First-principles data

| formula | symmetry | case | functional | shear modulus [GPa] | elastic modulus [GPa] |
|---|---|---|---|---|---|
| Os2TiSi | Fm-3m | - | r2SCAN | 157 | 400 |
| strontium scandium fluoride (SrScF5) | #71 | - | r2SCAN+rVV10 | 25.6 | 68.2 |
| thallium indium arsenide (Tl6InAs3) | #2 | no spin | r2SCAN+rVV10 | 7 | 20 |
| chromium vanadium nitride (CrV3N4) | #187 | no spin | PBE | 259 | 619 |
| Gd-Pd-Pb compound Gd2Pd2Pb | #127 | - | r2SCAN | 27 | 73 |
| mercury cadmium sulfide (HgCdS2) | #156 | - | r2SCAN+rVV10 | 14 | 40 |
| terbium chromium boride (TbCr2B6) | #71 | - | PBE | 177.7 | 426 |
| vanadium aluminum boride (V2AlB2) | #65 | - | r2SCAN | 182 | 421 |
| Cd2(CN2)Br2 | C2/m | - | r2SCAN | 10 | 26 |
| V-Ru-Rh-Zn compound VRuRhZn | #129 | - | r2SCAN | 108 | 282 |
| MnFeO3(OH) | #31 | - | r2SCAN+U | 114 | 282 |
| thorium antimonide (Th2Sb) | #140 | - | r2SCAN | 38 | 99 |